Calculated properties

Q: What does DFT-PBE give for orthorhombic CsAuTe (space group Pmma)?
A: The magnetic moment is 0.00 μB/formula unit.

Q: What does TPSS give for monoclinic FeZn6Ga6 (space group C2/m) (remark: another spin order may be lower)?
A: The magnetic moment is 1.07 μB/formula unit.